Sr4Ti4O11 (P4/mmm)
functional: r2SCAN
unit cell volume (Z = 1): 239.0 Å³

Sc₃Si₅ (P6̄2m)
functional: MACE-MPA-0 (machine-learned potential)
unit cell volume (8 atoms): 134.1 Å³

KBiTe (R-3m)
functional: optB86b-vdW
unit cell volume (hexagonal axes, 18 atoms): 810.9 Å³

YCu₂Te₃ (C2/m)
functional: PBEsol
unit cell volume (24 atoms): 624.0 Å³

FeAs2 (Pnnm)
functional: r2SCAN
unit cell volume (Z = 2): 91.32 Å³

Ti₄NiBi₂ (I4/mcm)
functional: r2SCAN
unit cell volume: 540.1 Å³
number of atoms in the cell: 28

Zr₃GeSn₂ (Cm)
functional: LDA
unit cell volume: 249.1 Å³
number of atoms in the cell: 12

Ga₂PHSe (P3̄m1)
functional: rev-vdW-DF2
unit cell volume (10 atoms): 209.3 Å³
volume per atom: 20.93 Å³

Hf₃MoN (Pm3̄m)
functional: rSCAN
unit cell volume: 84.39 Å³
number of atoms in the cell: 5

Ta₄FeCo (I422)
functional: SG4
unit cell volume: 182.2 Å³
number of formula units Z: 2

Ba₄CdGa (P4/mmm)
functional: r2SCAN
unit cell volume: 273.9 Å³
number of atoms in the cell: 6

tantalum phosphide (TaP) (Fm3̄m)
functional: optB88-vdW
unit cell volume: 130.1 Å³
number of formula units Z: 4

Mn3NiRh12 (P4/mmm)
functional: r2SCAN
unit cell volume (Z = 1): 217.0 Å³

altaite (lead telluride)
functional: PBEsol
unit cell volume (8 atoms): 266.4 Å³
volume per atom: 33.31 Å³

Mo₅Ge₃ (I4/mcm)
functional: PBEsol
unit cell volume (Z = 4): 473.3 Å³

Sc₂SnSe₄ (Fd3̄m)
functional: r2SCAN+rVV10
unit cell volume (56 atoms): 1528 Å³